DFT results

crystal; space group; functional; result
scandium monosilicate; Cmc2_1; r2SCAN+rVV10; "conventional cell volume 363.1 Å³; number of atoms in the cell 32"
InGa2N2As; P3m1; DFT (r2SCAN); "conventional cell volume 97.50 Å³; number of formula units Z 1"
BiGa4P3; R3m; GFN1-xTB (tight binding); "conventional cell volume (hexagonal axes) 619.1 Å³; number of formula units Z 3"
α′-Ag3In; -; DFT (PBE); conventional cell volume (4 atoms) 76.02 Å³
Ag2Pd5Ta; I4/mmm; DFT (r2SCAN); "conventional cell volume 250.4 Å³; number of atoms in the cell 16"
Pb2S2SeSn; P3m1; HSEsol; "conventional cell volume (Z = 1) 155.6 Å³; volume per atom 25.94 Å³"
3R-moly disulfide; R3m; PET-OMAD-S+D3(BJ) (machine-learned potential); "conventional cell volume (hexagonal axes) 145.5 Å³; number of formula units Z 3"
platinum(II) sulfate; Cmcm; DFT (r2SCAN); conventional cell volume (24 atoms) 278.4 Å³
CNTaW; R3m; MACE-MPA-0 (machine-learned potential); conventional cell volume (hexagonal axes, 12 atoms) 128.0 Å³
Cs2Pb5Rh3; R-3m; DFT (PBE); "conventional cell volume (hexagonal axes) 967.8 Å³; number of formula units Z 3"
zirconium orthogermanate; I4_1/a; PET-MAD-S 1.6 (machine-learned potential); conventional cell volume (24 atoms) 251.2 Å³
ReTaTe4; Pmma; r2SCAN+rVV10; "conventional cell volume 316.1 Å³; number of atoms in the cell 12"